| crystal | space group | case | functional | remark | result |
|---|---|---|---|---|---|
| Zn2GeSe4 | I-42m, No. 121 | - | DFT (r2SCAN) | signs depend on the cell's orientation | piezoelectric stress coefficient (e14) -0.03 C/m²; piezoelectric stress coefficient (e36) -0.10 C/m² |
| MgV2O5 | Cmcm, No. 63 | - | PBEsol+U | - | strongest infrared line 503 cm-1; strongest infrared line's intensity 1586 km/mol; total infrared intensity 5801 km/mol; highest polar longitudinal frequency 1070 cm-1 |
| Na2RuTeO6 | R3, No. 146 | - | DFT (r2SCAN) | - | mean electron mass 11.00 m_e |
| Ru2RhAl3 | P4/mmm, No. 123 | neutral missing Al atom (v_Al) (next to 8 Ru), relative to the pure elements, supercell of 24 atoms | DFT (r2SCAN) | - | defect formation energy 4.89 eV |